Simulation summary

Crystal; Space group; Method; Plasma frequency [eV]; Rms Fermi velocity [×10⁵ m/s]; Resistivity times mean free path [×10⁻¹⁶ Ω m²]; Lowest plasma frequency [eV]; Highest plasma frequency [eV]; Resistivity times mean free path along best axis [×10⁻¹⁶ Ω m²]; expt.
Ni2Si; Pmmn; r2SCAN; 4.28; 4.61; 13.0; 2.91; 5.13; 10.1; Ni2Si (Pnma): plasma energy = 2.4 eV (optical)
Hf₂MnPt; P4/mmm; r2SCAN; 4.46; 5.49; 14.7; 3.60; 4.83; 13.4; -